Crystal  Space group  System  Theory  Electronic heat capacity coefficient [mJ/(mol K²)]
(100)-oriented tetragonal Ni2 P2 Sr1 surface  I4/mmm  t_film = 11.7 Å  PBEsol+DMFT  8.900
orthorhombic C4 Mo1 Ta3  Pmmm  -  PBEsol+DMFT  8.176
orthorhombic Ag2 La1 Rh1  Cmcm  -  PBEsol+DMFT  5.472
orthorhombic Ag6 Ir2 Ru1  Immm  -  PBEsol+DMFT  28.719